Simulation summary

IrPd2Be3 [P4/mmm], (001) surface | PET-MAD, on structures that it relaxed and DFT didn't (remark: on the Pd side of (001), nearest to Pd) | activation energy for dissociative chemisorption of H$_2$(g) (ML potential energies and geometries): 0.01 eV | dissociation barrier of adsorbed H$_2$ (MLIP, on MLIP-relaxed structures): 0.17 eV | H$_2$ dissociation TS energy from a machine-learning potential on structures it optimized: 0.01 eV | E$_{ads}$(dissociated H$_2$, adjacent fragments, MLIP//MLIP): -0.42 eV